DFT results

- Im-3m W(110) covered by Im-3m Mo(110): r2SCAN+rVV10 work of separation 7.22 J/m², shortest distance across 2.72 Å, contact potential -0.316 eV
- Fd-3m La2Hf2O7(110) covered by P63/mcm Y5Si3(10-10): r2SCAN+rVV10 (remark: this method failed a lab check: work of separation) work of separation 1.13 J/m²
- P63/mmc C(0001) covered by P21/m MoTe2(001): r2SCAN+rVV10 work of separation 0.32 J/m², shortest distance across 3.57 Å, contact potential 0.36 eV
- Fm-3m PbS(100) covered by P213 CoSi(100): r2SCAN+rVV10 (remark: this method failed a lab check: work of separation) work of separation 1.45 J/m²
- Im-3m W(110) covered by P63/mcm Hf5Si3(0001), coincidence cell 3: r2SCAN+rVV10 work of separation 4.55 J/m², shortest distance across 2.46 Å, contact potential -0.765 eV
- F-43m AlP(111)B covered by Fm-3m CaF2(111), coincidence cell 3: r2SCAN+rVV10 work of separation 0.875 J/m², shortest distance across 1.73 Å, interface dipole -0.587 eV
- Immm Na2PtO2(001) covered by Pnma MoO3(100): r2SCAN+rVV10 work of separation 0.95 J/m², shortest distance across 2.23 Å, interface dipole 3.74 eV
- P21/c HfO2(10-1) covered by P4/mmm K2PtCl4(201): r2SCAN+rVV10 work of separation 0.58 J/m², shortest distance across 2.57 Å, interface dipole -0.65 eV